Computed values

Boltzmann equation in r2SCAN run on Co3RhSn3Ge3Te6 (R-3) finished: off-diagonal fraction κ_OD/κ_L at room temperature (BTE, r2SCAN) = 5.97 %, max/min LTC anisotropy at room temperature (DFT-r2SCAN + BTE) = 1.09, lattice contribution to the thermal conductivity along the least conducting axis at room temperature, calculated by solving the BTE with the r²SCAN functional = 3.12 W m-1 K-1, r2SCAN Boltzmann-equation mean phonon linewidth relative to frequency at room temperature = 0.70 %, directionally averaged lattice thermal conductivity κ_L at room temperature from the r2SCAN phonon BTE = 3.30 W m-1 K-1
Boltzmann equation in r2SCAN run on orthorhombic zirconium(IV) nitride finished: off-diagonal fraction κ_OD/κ_L at room temperature (BTE, r2SCAN) = 13.00 %, max/min LTC anisotropy at room temperature (DFT-r2SCAN + BTE) = 2.65, lattice contribution to the thermal conductivity along the least conducting axis at room temperature, calculated by solving the BTE with the r²SCAN functional = 3.04 W m-1 K-1, r2SCAN Boltzmann-equation mean phonon linewidth relative to frequency at room temperature = 2.32 %, directionally averaged lattice thermal conductivity κ_L at room temperature from the r2SCAN phonon BTE = 4.92 W m-1 K-1
Boltzmann equation in r2SCAN+rVV10 run on InSiSe3 (P-31m) finished: off-diagonal fraction κ_OD/κ_L at room temperature (BTE, r2SCAN) = 3.60 %, r2SCAN+rVV10 anisotropy ratio (max/min) of the lattice thermal conductivity at room temperature = 2.82, lattice contribution to the thermal conductivity along the least conducting axis at room temperature, calculated by solving the BTE with the r²SCAN functional = 1.51 W m-1 K-1, r2SCAN+vdW average phonon linewidth-to-frequency ratio at room temperature = 1.8 %, directionally averaged lattice thermal conductivity κ_L at room temperature from the r2SCAN phonon BTE = 3.33 W m-1 K-1
Boltzmann equation in r2SCAN run on Ca2HoTaO6 (P21/c) finished: off-diagonal fraction κ_OD/κ_L at room temperature (BTE, r2SCAN) = 17.64 %, max/min LTC anisotropy at room temperature (DFT-r2SCAN + BTE) = 1.14, lattice contribution to the thermal conductivity along the least conducting axis at room temperature, calculated by solving the BTE with the r²SCAN functional = 2.99 W m-1 K-1, r2SCAN Boltzmann-equation mean phonon linewidth relative to frequency at room temperature = 3.16 %, avg. lattice thermal conductivity (LTC) at room temperature with the r2SCAN meta-GGA = 3.13 W m-1 K-1